Computed values

## TcSc<sub>3</sub>Na<sub>4</sub>O<sub>8</sub> (R-3m)
r2SCAN meta-GGA results
mean Bader atomic volume of sodium: 7.8 Å3
mean Bader atomic volume of scandium: 8.3 Å3
mean Bader atomic volume of technetium: 12.9 Å3
mean Bader atomic volume of oxygen: 14.3 Å3

## ZnNi<sub>14</sub>W (P4/mmm)
r2SCAN meta-GGA results
mean Bader atomic volume of tungsten: 13.3 Å3
mean Bader atomic volume of nickel: 10.8 Å3
mean Bader atomic volume of zinc: 10.2 Å3

## In<sub>9</sub>Au<sub>2</sub>Y<sub>3</sub> (Immm)
r2SCAN meta-GGA results
mean Bader atomic volume of yttrium: 18.5 Å3
mean Bader atomic volume of gold: 25.7 Å3
mean Bader atomic volume of indium: 25.6 Å3

## beta-tellurium dioxide (Pbca)
r2SCAN+rVV10 results
mean Bader atomic volume of tellurium: 17.8 Å3
mean Bader atomic volume of oxygen: 14.0 Å3

## InCrBr6 (C2)
r2SCAN+U+rVV10 results
mean Bader atomic volume of indium: 15.0 Å3
mean Bader atomic volume of chromium: 10.2 Å3
mean Bader atomic volume of bromine: 34.3 Å3

## Al<sub>3</sub>RuSc<sub>4</sub> (P4/mmm)
r2SCAN meta-GGA results
mean Bader atomic volume of scandium: 11.8 Å3
mean Bader atomic volume of ruthenium: 25.1 Å3
mean Bader atomic volume of aluminum: 25.3 Å3

## Mg4FeO5 (P-1)
r2SCAN+U results
mean Bader atomic volume of magnesium: 4.5 Å3
mean Bader atomic volume of iron: 9.0 Å3
mean Bader atomic volume of oxygen: 13.6 Å3

## gamma-lithium beryllium silicate
r2SCAN meta-GGA results
mean Bader atomic volume of lithium: 3.0 Å3
mean Bader atomic volume of beryllium: 1.4 Å3
mean Bader atomic volume of silicon: 2.8 Å3
mean Bader atomic volume of oxygen: 15.5 Å3

## Al<sub>7</sub>Ag<sub>2</sub>LaCa<sub>2</sub> (R-3m)
r2SCAN meta-GGA results
mean Bader atomic volume of calcium: 14.4 Å3
mean Bader atomic volume of lanthanum: 23.2 Å3
mean Bader atomic volume of silver: 24.0 Å3
mean Bader atomic volume of aluminum: 20.8 Å3

## TlIBr<sub>5</sub> (P-1)
r2SCAN+rVV10 results
mean Bader atomic volume of thallium: 22.4 Å3
mean Bader atomic volume of iodine: 37.5 Å3
mean Bader atomic volume of bromine: 37.9 Å3

## Ni<sub>2</sub>Sc<sub>3</sub>Y (C2/m)
r2SCAN meta-GGA results
mean Bader atomic volume of yttrium: 17.5 Å3
mean Bader atomic volume of scandium: 15.3 Å3
mean Bader atomic volume of nickel: 28.1 Å3

## PbCl2-type barium bromide chloride (Pnma)
r2SCAN+rVV10 results
mean Bader atomic volume of barium: 26.1 Å3
mean Bader atomic volume of bromine: 37.5 Å3
mean Bader atomic volume of chlorine: 28.9 Å3